Calculated properties

- TiSnS<sub>4</sub> [P3m1]: r2SCAN+D3(BJ) volume of the conventional unit cell (6 atoms) 127.8 Å³, volume per atom 21.31 Å³
- AlNi [R-3m]: EAM (force field) (remark: doubtful: it relaxed to a cell whose proportions differ from the given one's by over 8%) volume of the conventional unit cell (hexagonal axes, Z = 3) 82.87 Å³